Computed values

formula; symmetry; system; method; remark; result
cubic Tl2PtCl6; Fm-3m, No. 225; -; r²SCAN+SOC; -; 900 K intrinsic carrier concentration 2.1e+16 per cm³
monoclinic Cs2Li2HfS4; C2/m, No. 12; -; r²SCAN shifted to the HSE06 gap; -; "refractive index extrapolated to infinite wavelength 2.20; electronic contribution to the dielectric constant 4.86; refractive index at 589 nm 2.34; Δn (long-wavelength limit) 0.109; birefringence Δn at 589 nm 0.178; energy at which direct absorption first reaches 1 per micrometre 2.55 eV"
tetragonal Y3Fe2; P4/mbm, No. 127; -; r2SCAN; -; DOS at the Fermi level 1.04 per eV per atom
rhombohedral Sr2Pt6BP; R-3m, No. 166; -; r2SCAN; -; worst-axis resistivity scaling figure of merit ρ_0 × λ 24.3 ×10⁻¹⁶ Ω m²
V3Ru2Ir; C2/m; on the lattice of V3Co2Ir; HSE06; -; DOS near E_F (about ±0.2 eV) 0.821 states/eV per atom
orthorhombic RbAu2PSe4; I222, No. 23; -; PBEsol; -; cell volume per atom 28 Å3/atom
wurtzite GaN; P63mc, No. 186; complex of beryllium replacing gallium and cadmium replacing gallium; HSE06; shallow levels aren't counted; lowest stable charge state q_min -2 e
tetragonal ZrO2; P42/nmc, No. 137; -; TASK; doubtful; directionally averaged hole effective mass (harmonic mean) 1.554 m_e
monoclinic Tl2AcSbTe4; P2/m, No. 10; -; r²SCAN+rVV10; -; cell volume per atom 37 Å3/atom
trigonal BaLa5Cr5TiO18; P3, No. 143; -; r²SCAN+U; -; "number of 3d electrons per chromium atom in filled states 4.1; mean energy of the filled chromium 3d states measured from the valence band edge -2.35 eV; number of 3d electrons per titanium atom in filled states 1.9; mean energy of the filled titanium 3d states measured from the valence band edge -4.14 eV; number of 2p electrons per oxygen atom in filled states 4.9; mean energy of the filled oxygen 2p states measured from the valence band edge -3.16 eV"
hexagonal Y3PdAl5; P-62m, No. 189; -; PBEsol; -; "elastic stiffness coefficient c33 151.4 GPa; elastic stiffness coefficient c44 85.26 GPa; Voigt-Reuss-Hill Poisson ratio ν_VRH 0.217; speed of sound (longitudinal, polycrystalline) 6.098 km s⁻¹; transverse elastic wave velocity in the polycrystal 3.667 km s⁻¹; Debye temperature from elastic wave velocities 443.7 K"
monoclinic BaZnSn2S6; C2/c, No. 15; -; r²SCAN+rVV10; -; "energy above the convex hull 91 meV/atom; energy of cohesion 3.88 eV atom⁻¹; ρ 4.09 g/cm³; formation energy with SOC -0.943 eV atom⁻¹"
Rb2TaSCl5; I4mm; -; r²SCAN0; -; "computed widest DOS gap near the Fermi level E_F 4.343 eV; computed HOMO-LUMO energy gap ΔE_HL 4.343 eV"
NbFeRh6; P4/mmm; -; r2SCAN; metallic, and in good metals electrons carry most of the heat; "bulk/shear modulus ratio 1.85; v_l 6.27 km s⁻¹; transverse sound velocity 3.51 km s⁻¹; average acoustic velocity 3.91 km s⁻¹; Debye temperature θ_D 483 K; κ_ph,min 1.3 W m-1 K-1"
tetragonal Au2PbSb; P4/mmm, No. 123; keeping the Au2SnSb lattice; r2SCAN; -; "⟨d_NN⟩ 2.848 Å; mean distance between the lead site and the 6 closest atoms 2.849 Å"
monoclinic Pd2Pt4Au; C2/m, No. 12; -; r2SCAN; -; "elastic stiffness constant C11 291 GPa; elastic stiffness constant C12 211 GPa; elastic stiffness constant C13 187 GPa; elastic stiffness constant C22 275 GPa; elastic stiffness constant C23 201 GPa; elastic stiffness constant C33 282 GPa"